DFT results

compound; symmetry; functional; result
Hf3Zr2Bi2; C2/m; r²SCAN; "average volume of hafnium atoms by Bader partitioning 21.0 Å³; average volume of zirconium atoms by Bader partitioning 19.5 Å³; average volume of bismuth atoms by Bader partitioning 31.6 Å³"
Ba4SI4; C2/m; r²SCAN+rVV10; "average volume of barium atoms by Bader partitioning 30.4 Å³; average volume of sulfur atoms by Bader partitioning 37.7 Å³; average volume of iodine atoms by Bader partitioning 53.4 Å³"
K2Li2ThSe4; C2/m; r²SCAN+rVV10; "average volume of potassium atoms by Bader partitioning 22.5 Å³; average volume of lithium atoms by Bader partitioning 3.6 Å³; average volume of thorium atoms by Bader partitioning 21.9 Å³; average volume of selenium atoms by Bader partitioning 41.6 Å³"
TlFeVS3; P2_1/m; r²SCAN; "average volume of thallium atoms by Bader partitioning 30.7 Å³; average volume of iron atoms by Bader partitioning 11.4 Å³; average volume of vanadium atoms by Bader partitioning 9.8 Å³; average volume of sulfur atoms by Bader partitioning 24.7 Å³"